According to PBEsol+DMFT, Zr3Ti3Al2Si (P-62m) (on the lattice of Zr3Ti3Sn2Si) has an electronic specific heat coefficient of 29.178 mJ/(mol K²).

According to PBEsol+DMFT, Co<sub>3</sub>NiAg<sub>2</sub>Al<sub>15</sub> (Cm) has an electronic specific heat coefficient of 37.53 mJ/(mol K²).

According to PBEsol+DMFT, Ni<sub>3</sub>Pt<sub>5</sub>Si<sub>4</sub> (I-42m) (ordered I-42m structure with 75% unlike-atom pairs) has an electronic specific heat coefficient of 14.06 mJ/(mol K²).

At the PBEsol+DMFT level, lanthanum nickel borocarbide (LaNi<sub>2</sub>B<sub>2</sub>C) (I4/mmm) (keeping the LaIr<sub>2</sub>B<sub>2</sub>C lattice) shows an electronic specific heat coefficient of 7.122 mJ/(mol K²).

According to PBEsol+DMFT, the hafnium niobium oxide HfNbO4 (#119) (at p = 12 GPa) has an electronic specific heat coefficient of 24.780 mJ/(mol K²).

According to PBEsol+DMFT, LaNi<sub>2</sub>SbC (Cmcm) has an electronic specific heat coefficient of 8.435 mJ/(mol K²).

According to PBEsol+DMFT, MoCu (P4/mmm) has an electronic specific heat coefficient of 3.626 mJ/(mol K²).

At the PBEsol+DMFT level, Co3Cu2Ni (C2/m) shows an electronic specific heat coefficient of 105.90 mJ/(mol K²).

According to PBEsol+DMFT, Ti<sub>6</sub>Cd<sub>2</sub>C (Fm-3m) (keeping the Ti<sub>6</sub>Al<sub>2</sub>C lattice) has an electronic specific heat coefficient of 46.791 mJ/(mol K²).

At the PBEsol+DMFT level, Co<sub>2</sub>Ag<sub>3</sub>Cu<sub>3</sub> (Amm2) (+4.5% shear, axes [010] and [001]) shows an electronic specific heat coefficient of 107.92 mJ/(mol K²).

At the PBEsol+DMFT level, Ti<sub>3</sub>Cu<sub>4</sub> (I4/mmm) (under uniaxial strain of +1% in the [001] direction) shows an electronic specific heat coefficient of 16.604 mJ/(mol K²).

At the PBEsol+DMFT level, cobalt distannide (CoSn<sub>2</sub>) (I4/mcm) shows an electronic specific heat coefficient of 4.968 mJ/(mol K²).

At the PBEsol+DMFT level, a (10-10) film of LaScPd<sub>2</sub>Ga<sub>2</sub> (thickness ~12 Å, Al replacing the outermost Ga atoms) shows an electronic specific heat coefficient of 10.938 mJ/(mol K²).

At the PBEsol+DMFT level, TiTaSi (I4/mmm) shows an electronic specific heat coefficient of 4.080 mJ/(mol K²).

According to PBEsol+DMFT, WMoN (P2/m) has an electronic specific heat coefficient of 4.548 mJ/(mol K²).

At the PBEsol+DMFT level, Ti<sub>5</sub>Ta<sub>4</sub>Co (P4/mmm) shows an electronic specific heat coefficient of 42.58 mJ/(mol K²).

According to PBEsol+DMFT, Co<sub>3</sub>Al<sub>4</sub>(0001) surface (R-3m) (slab thickness = 6.4 Å) (remark: doubtful: the k-mesh, or the interpolation on it, may be too coarse) has an electronic specific heat coefficient of 13.440 mJ/(mol K²).

At the PBEsol+DMFT level, ScRhSnAl<sub>4</sub> (P4/mmm) shows an electronic specific heat coefficient of 5.481 mJ/(mol K²).

At the PBEsol+DMFT level, Ta2Ru3CrN6 (C2/m) shows an electronic specific heat coefficient of 37.88 mJ/(mol K²).

According to PBEsol+DMFT, BaSrAgCuO<sub>4</sub> (Pmmm) (+2.4% shear, axes [100] and [001]) has an electronic specific heat coefficient of 2.216 mJ/(mol K²).

According to PBEsol+DMFT, ScBi<sub>3</sub>Ru<sub>2</sub>O<sub>9</sub> (C2/m) (under an applied pressure of 5 GPa) has an electronic specific heat coefficient of 47.38 mJ/(mol K²).

According to PBEsol+DMFT, CoNi2Cu2 (P-3m1) has an electronic specific heat coefficient of 48.800 mJ/(mol K²).

At the PBEsol+DMFT level, Zr<sub>3</sub>PtNiMnAl<sub>3</sub> (P-6) shows an electronic specific heat coefficient of 17.586 mJ/(mol K²).

According to PBEsol+DMFT, zinc-blende cobalt mononitride (CoN) (under an applied pressure of 6 GPa) has an electronic specific heat coefficient of 4.870 mJ/(mol K²).